compound  symmetry  case  functional  remark  result
Ca3GaN3  Cmcm, no. 63  -  DFT-r2SCAN  -  field gradient Vzz (Ga) 19.0 ×10²¹ V/m²; field gradient's asymmetry (Ga) 0.51; quadrupole coupling size (Ga) 78.4 MHz; highest NQR line (Ga) 40.8 MHz
BaNi4As2  Cmmm, no. 65  -  DFT-r2SCAN  -  resistivity times mean free path along worst axis 39.8 ×10⁻¹⁶ Ω m²
AgPt2S3  P-3m1, no. 164  -  DFT-r2SCAN  -  formation energy -0.42 eV/atom
Y6C2ON2  C2/m, no. 12  -  DFT-r2SCAN  -  states at the Fermi level per eV per atom of its element (Y 4d) 0.34; states at the Fermi level per eV per atom of its element (C 2p) 0.18; states at the Fermi level per eV per atom of its element (O 2p) 0.021; states at the Fermi level per eV per atom of its element (N 2p) 0.026
In2ThSnTe4  P2/m, no. 10  -  r²SCAN+rVV10 shifted to the HSE06 gap  -  computed onset above band gap 0.63 eV; onset of direct absorption at 10 per μm 1.63 eV; direct absorption at 589 nm 33 per μm; efficiency of an ideal solar cell 0.5 μm thick by direct absorption 12.2 %
TiMoGaC  P-3m1, no. 164  -  DFT-r2SCAN  -  bulk modulus 178 GPa
TiPd2Be  P4/mmm, no. 123  -  DFT-r2SCAN  the magnetic order is undecided  net magnetic moment 0.00 μB/atom
Ca2Pd2Si  Fdd2, no. 43  -  DFT-r2SCAN  -  absorption of a small sphere in water (400 to 700 nm) 26 μm²/μm³; absorption of a small sphere in water (700 to 1350 nm) 5.3 μm²/μm³
Hf2FeSi2  C2/m  -  DFT-r2SCAN  -  sizes of spin moments (with spin-orbit coupling, Fe) 1.51 μB
Ti2Ta4In3C3  C2/c, no. 15  -  DFT-r2SCAN  -  formation energy -0.61 eV/atom
Sc2O2S  P6_3/mmc, no. 194  at a temperature of 600 K  DFT-r2SCAN  -  frequency below which heat is carried (50%) 137 cm-1; frequency below which heat is carried (90%) 294 cm-1
NaBiHf2O6  Imm2  +2% uniaxial strain along [001]  DFT-PBEsol  -  lowest optical phonon at the zone centre (negative if imaginary) -31.08 cm⁻¹
Ba2Pd4SbBi3  C222  Pb substituting for Bi (4-fold site), 1 in 9  SG4  -  density of states within about 0.4 eV of the Fermi level 0.540 states/eV per atom
Ga2Al5As4Sb3  R3m  neutral Sb vacancy (site 3 of 3), 42-atom cell  DFT-PBEsol  doubtful: it relaxed to a cell whose proportions differ from the given one's by over 8%  net spin moment of the cell 0.556 μB; largest spin moment on one atom 0.038 μB
LaAgZn  C2/m, no. 12  -  DFT-r2SCAN  -  field gradient Vzz (Zn) 5.54 ×10²¹ V/m²; field gradient's asymmetry (Zn) 0.03; quadrupole coupling size (Zn) 16.3 MHz; highest NQR line (Zn) 4.90 MHz
ordered In0.25Ga0.5Al0.25P  I-42m, no. 121  -  DFT-PBEsol  -  lowest optical phonon at the zone centre (negative if imaginary) 86.46 cm⁻¹
K4BeO3  P-1  -  r²SCAN shifted to the HSE06 gap  -  onset of direct absorption at 1 per μm 3.92 eV; computed onset above band gap 0.43 eV; onset of direct absorption at 10 per μm 5.68 eV; direct absorption at 589 nm 0.00 per μm; efficiency of an ideal solar cell 0.5 μm thick by direct absorption 0.1 %
Sr6Se5S(010) slab  C2/m, no. 12  outermost layer Sr2Se2, subsurface Sr2SeS, from the bulk band edges  r²SCAN+rVV10  -  surface electron affinity 2.37 eV
Ga2SnSe4  Cccm, no. 66  CB electrons  HSE06 + spin-orbit coupling  -  Seebeck coefficient at 900 K (doping 1e+18 per cm³) -698 μV/K; Seebeck coefficient at 900 K (doping 1e+19 per cm³) -500 μV/K; Seebeck coefficient at 900 K (doping 1e+20 per cm³) -306 μV/K; Seebeck coefficient at 900 K (doping 1e+21 per cm³) -132 μV/K
MnLi2SiTe4  I-42m, no. 121  -  DFT-HSE06  -  mean electron effective mass 0.80 m_e
RuIr8  I4/mmm  -  DFT-r2SCAN  -  volume 14.1 Å³/atom
La4NiAu3  Pmm2, no. 25  -  PBEsol+DMFT at 600 K with a fixed double counting, paramagnetic  -  paramagnet's gap by DMFT 0.0 eV; mass enhancement by DMFT 1.03; electronic heat capacity coefficient γ by DMFT, per formula unit 15.1 mJ/(mol K²); largest instantaneous local moment along one axis by DMFT 1.00 μB; paramagnet's largest lasting local moment along one axis by DMFT 0.05 μB
LaNi2Si2(101) slab  I4/mmm, no. 139  outermost layer a half layer of La, subsurface Ni  DFT-r2SCAN  -  tensile surface stress averaged over directions 1.2 N/m
Ra3In2O6  I4/mmm  -  DFT-r2SCAN  -  field gradient Vzz (In) 3.30 ×10²¹ V/m²; field gradient's asymmetry (In) 0.00; quadrupole coupling size (In) 61.6 MHz; highest NQR line (In) 10.3 MHz
NbMo2Se2Te4  P3m1  Sb substituting for Te (site 3 of 4), 1 in 16  HISS  doubtful: the cells may differ in a second way, such as a distortion that only some of them made, so their differences needn't come from the stated change  density of states within about 0.4 eV of the Fermi level 0.350 states/eV per atom
HgTcO4Cl  C2/m, no. 12  -  r²SCAN+rVV10  -  energy above hull 4 meV/atom; cohesive energy 4.04 eV/atom; density 5.03 g/cm³; formation energy with spin-orbit coupling -1.168 eV/atom
Zr3Ta2C5  R-3m, no. 166  -  DFT-r2SCAN  -  rms displacement along one axis at 0 K (Zr) 0.030 Å; rms displacement along one axis at 0 K (Ta) 0.027 Å; rms displacement along one axis at 0 K (C) 0.051 Å
ordered PtSe0.25S0.75  P-4m2, no. 115  at a temperature of 600 K  DFT-r2SCAN  -  frequency below which heat is carried (50%) 57 cm-1; frequency below which heat is carried (90%) 122 cm-1
Co9Se8  Fm-3m  -  PBEsol+DMFT  -  largest lasting moment of a d shell in the paramagnet 0.180 μB; largest instantaneous moment of a d shell 1.459 μB; mass enhancement of the quasiparticles 1.496
Y5HfIr6  Cmmm, no. 65  -  DFT-r2SCAN  -  states at the Fermi level per eV per atom of its element (Y 4d) 0.17; states at the Fermi level per eV per atom of its element (Hf 5d) 0.22; states at the Fermi level per eV per atom of its element (Ir 5d) 0.39
F-43m GaN(110) on P63/mmc BaAgSb(10-10)  -  -  r²SCAN+rVV10 with HSE06 band edges  -  valence offset (film less substrate) -2.72 eV; conduction offset (film less substrate) -0.0670 eV
CrP2S6  R3, no. 146  -  r²SCAN+rVV10  -  layer net moment 2 μB per formula unit; layer thickness between outermost nuclei 3.20 Å; layer strain when freed 0.0 %; layer spacing in the crystal 6.30 Å; shortest contact between layers 3.65 Å